Crystal	Symmetry	Functional	Result
K2S3	Cmc21	r²SCAN+rVV10	modulus of rigidity 12 GPa; elastic modulus (E) 31 GPa
B2FeV2	P4/mbm	r2SCAN	real part ε1 of the complex permittivity for 633 nm light 2.3; imaginary part of the dielectric constant at a wavelength of 633 nm 24